Computed values

r2SCAN+U gives SrMo₃(BO₃)₄ (space group P1, #1) a ΔEf of -2.51 eV per atom.
r2SCAN + SOC gives electrons in Na3RuH7 (space group P42/mnm) a Seebeck coefficient S at T = 900 K and doping concentration 1e+18 cm⁻³ of -677 μV K⁻¹, a Seebeck coefficient S at T = 900 K and doping concentration 1e+19 cm⁻³ of -479 μV K⁻¹, a Seebeck coefficient S at T = 900 K and doping concentration 1e+20 cm⁻³ of -283 μV K⁻¹ and a Seebeck coefficient S at T = 900 K and doping concentration 1e+21 cm⁻³ of -108 μV K⁻¹.
hybrid DFT (HSE06) gives BaHfAs₂ (space group P6₃/mmc, #194) a theoretical bandgap of 0.00 eV.
a fit to the RPA's screening (on r2SCAN's bands) gives double perovskite Ba₂DyTaO₆ (space group I4/m, #87) a screening wavenumber of 1.39 Å⁻¹.